First-principles data

At the r2SCAN level, Li8Sb2O9 (P-1, triclinic) (NM calculation) shows a theoretical density of 4.02 g/cm3 and a cohesive energy of 4.31 eV atom⁻¹.